First-principles data

[BEEF-vdW] AuNa2Ag in I-4m2: volume of the unit cell = 175.5 Å³, number of atoms in the cell = 8
[WC] monoclinic HfCoNiSi2 in C2/m: volume of the unit cell (Z = 4) = 264.5 Å³
[HSEsol] chalcopyrite MgSiAs2 in I-42d: volume of the unit cell (Z = 4) = 367.4 Å³, volume per atom = 22.96 Å³
[DFT-PBEsol] rhombohedral KCaF3 in R3c: volume of the unit cell (hexagonal axes, Z = 6) = 498.9 Å³, volume per atom = 16.63 Å³
[DFT-r2SCAN] ZnMgSe2 in P1: volume of the unit cell (16 atoms) = 391.3 Å³, volume per atom = 24.46 Å³
[PET-MAD-S 1.6 (machine-learned potential)] monoclinic BiSb3Se2Te4 in Cm: volume of the unit cell = 661.6 Å³, number of formula units Z = 2
[DFT-r2SCAN] monoclinic Y4CS in P2/m: volume of the unit cell = 148.9 Å³, number of atoms in the cell = 6, volume per atom = 24.81 Å³
[DFT-r2SCAN] rhombohedral Ba2MnTiO6 in R3m: volume of the unit cell (hexagonal axes) = 784.8 Å³, number of atoms in the cell = 60, volume per atom = 13.08 Å³
[DFT-PBE] monoclinic Ni3Cu3Sn2 in Pm: volume of the unit cell = 109.7 Å³, number of formula units Z = 1
[DFT-HSE06] rhombohedral Ba2AgAs in R-3m: volume of the unit cell (hexagonal axes, Z = 3) = 494.4 Å³, volume per atom = 41.20 Å³
[DFT-PBEsol] tetragonal Hf4Nb4Mo in I4/mmm: volume of the unit cell (Z = 2) = 338.1 Å³, volume per atom = 18.78 Å³
[r²SCAN+rVV10] orthorhombic Bi2O3 in Iba2: volume of the unit cell = 339.8 Å³, number of formula units Z = 4
[r²SCAN+rVV10] tetragonal Ti8In in I4/mmm: volume of the unit cell (18 atoms) = 316.0 Å³, volume per atom = 17.55 Å³
[DFT-r2SCAN] tetragonal HfNbNi14 in P4/mmm: volume of the unit cell = 183.5 Å³, number of atoms in the cell = 16
[DFT-r2SCAN] trigonal Ca2SeBr2 in P-3m1: volume of the unit cell = 153.9 Å³, number of atoms in the cell = 5
[DFT-PBE] CaIrN in P213: volume of the unit cell (12 atoms) = 181.9 Å³
[DFT-PBE] trigonal Mo2Fe2NiSi4 in P3m1: volume of the unit cell = 126.6 Å³, number of formula units Z = 1, volume per atom = 14.07 Å³
[DFT-PBEsol] monoclinic MgZn2O3 in Cc: volume of the unit cell (24 atoms) = 284.3 Å³
[vdW-DF] LiBi in P4/mmm: volume of the unit cell = 51.32 Å³, number of atoms in the cell = 2
[r²SCAN+rVV10] monoclinic C2H5NS in P2_1/c: volume of the unit cell (Z = 8) = 723.6 Å³
[MACE-MPA-0 (machine-learned potential)] tetragonal BaCd3Te4 in P4/mmm: volume of the unit cell = 267.7 Å³, number of atoms in the cell = 8
[rVV10] trigonal Pt3SeS3Te2 in P3m1: volume of the unit cell = 194.3 Å³, number of formula units Z = 1
[r²SCAN+U] monoclinic YBiFe6(BO3)8 in P2: volume of the unit cell (Z = 1) = 402.8 Å³
[PET-MAD-S 1.6 (machine-learned potential)] orthorhombic B4AlP3Sb2 in Imm2: volume of the unit cell (20 atoms) = 312.7 Å³
[DFT-r2SCAN] tetragonal Hg2SeS in P-4m2: volume of the unit cell = 111.6 Å³, number of formula units Z = 1
[r²SCAN+rVV10] W2MoS6 in Cm: volume of the unit cell = 325.7 Å³, number of formula units Z = 2
[DFT-HSE06] Mg4BC in P3m1: volume of the unit cell = 88.73 Å³, number of formula units Z = 1
[r²SCAN+U+rVV10] triclinic AgCoF6 in P-1: volume of the unit cell (Z = 1) = 100.3 Å³
[DFT-r2SCAN] cubic Na6TeSeH2 in Fm-3m: volume of the unit cell = 786.7 Å³, number of formula units Z = 4, volume per atom = 19.67 Å³
[DFT-r2SCAN] rhombohedral MgLa2SiO6 in R-3: volume of the unit cell (hexagonal axes, Z = 3) = 331.8 Å³, volume per atom = 11.06 Å³
[r²SCAN+rVV10] trigonal Cs2Ba5S2 in P-3m1: volume of the unit cell (Z = 1) = 503.6 Å³
[DFT-PBEsol] Sc5AuS8 in F-43m: volume of the unit cell (56 atoms) = 1188 Å³, volume per atom = 21.22 Å³